Simulation summary

MnInSn<sub>2</sub>Se<sub>5</sub> (Cmc2<sub>1</sub>, no. 36) by r2SCAN+rVV10 → average Mn Bader charge 1.15 e, average In Bader charge 1.11 e, average Sn Bader charge 0.94 e, average Se Bader charge -0.83 e
MgNiRh<sub>4</sub>Ga<sub>2</sub> (P4/mmm, no. 123) by DFT-r2SCAN → m(Ni) 1.16 μB, m(Rh) 0.34 μB
stillwellite-type BaBAsO<sub>5</sub>, (21-30)-oriented surface, terminated by O (out of BaAsO) over O, BaAs (out of Ba<sub>2</sub>BAs<sub>2</sub>O), O, O (out of BO<sub>2</sub>), O (out of BaAsO), O, BaBAs (out of Ba<sub>2</sub>BAs<sub>2</sub>O), BO (out of BO<sub>2</sub>), 2 O, O, O, O, O, BO (out of BO<sub>2</sub>) and BaAsO and, on the other side, terminated by O (out of BO<sub>2</sub>) over O (out of BO<sub>2</sub>), BaAsO (out of Ba<sub>2</sub>BAs<sub>2</sub>O), O, O, BaAs (out of BaAsO), BO (out of BO<sub>2</sub>), O, O, O, 2 O, BO<sub>2</sub>, BaBAsO (out of Ba<sub>2</sub>BAs<sub>2</sub>O), O, O, BaAs (out of BaAsO) and BO<sub>2</sub> by DFT-r2SCAN → mean surface energy γ 0.61 J/m², energy of occupied surface states above the valence band maximum 0.34 eV, average of the principal surface stresses (mean of both faces, tension positive) 0.9 N/m
LaIr<sub>2</sub>Al<sub>3</sub> (C2/m, no. 12) by DFT-r2SCAN → NN Ir–Al separation 2.42 angstrom, NN La–Ir separation 3.05 angstrom
RbLi4Cu3F12 (Im-3) by DFT-r2SCAN → net spin moment 0.10 μ_B/atom
Mg<sub>30</sub>MnAlO<sub>32</sub> (P4/mmm, no. 123) by r2SCAN+U → magnitude of e²qQ/h at the Al site 11.8 MHz, highest ν<sub>NQR</sub>(Al) 3.55 MHz
Sc2Mg3Pd4 (P-3m1) by DFT-r2SCAN → EFG tensor eigenvalue V<sub>zz</sub> for Sc 1.92 ×10²¹ V/m², asymmetry parameter η of the Sc EFG tensor 0.00, magnitude of e²qQ/h at the Sc site 10.2 MHz, highest ν<sub>NQR</sub>(Sc) 2.19 MHz
V<sub>8</sub>Cr (I4/mmm, no. 139) by SevenNet-l3i5 (machine-learned potential) → atomic volume 13.2 A^3/atom